| Formula | Space group | Case | Method | Remark | Result |
|---|---|---|---|---|---|
| GeSi5 | P2/m | at 2 GPa | DFT (LDA) | - | hole mass (harmonic mean over directions) 0.205 m_e |
| rock-salt KCl | Fm3̄m | at 2 gigapascals | r2SCAN+D3(BJ) | - | hole mass (harmonic mean over directions) 1.496 m_e |
| rock-salt NaCl | Fm-3m | - | PBE+SOC | - | hole mass (harmonic mean over directions) 1.295 m_e |
| W₂SSe₃ | P3m1 | uniaxial strain ε = -1% along [11̄00] | vdW-DF-C09 | - | hole mass (harmonic mean over directions) 0.809 m_e; energy relative to the unstrained cell 1.235 meV/atom; uniaxial stress, positive in tension -2.010 GPa |
| cubic perovskite KMgF₃ | - | - | DFT (r2SCAN) | doubtful | hole mass (harmonic mean over directions) 2.503 m_e |
| NaNCO | R3m | - | DFT-PBE | - | hole mass (harmonic mean over directions) 2.724 m_e |
| CsAu₃S₂ | P3̄m1 | - | DFT-PBEsol | - | hole mass (harmonic mean over directions) 0.425 m_e; shear modulus (Hill average) 5.50 GPa; Young's modulus (Hill average) 14.28 GPa; elastic constant C11 24.72 GPa; elastic constant C12 11.67 GPa |
| MoWTe₄ | C2/m | +3.6% strain along the [010] axis, no transverse cell relaxation | rev-vdW-DF2 | doubtful | hole mass (harmonic mean over directions) 1.325 m_e; energy relative to the unstrained cell 11.76 meV/atom |